DFT results

HSE run on Hg3In4Cl4 in Amm2 finished: calculated smallest valence-to-conduction band separation at the same k-point = 1.11 eV, calculated E_g^SOC = 0.83 eV, calculated lowest direct bandgap including spin-orbit interaction = 1.02 eV
r2SCAN+rVV10 run on AsS (arsenic monosulfide) in P212121 finished: calculated smallest valence-to-conduction band separation at the same k-point = 1.89 eV